Computed values

| Formula | Space group | Case | Theory | Remark | Barrier to splitting gaseous H2 in r2SCAN [eV] | Transition-state energy for splitting H2 in r2SCAN [eV] | Energy of H2's fragments side by side in r2SCAN [eV] |
|---|---|---|---|---|---|---|---|
| CaHgCd2 | #63 | (010) slab | r2SCAN | on (010), next to Ca and Cd | 0.904 | 0.90 | 0.52 |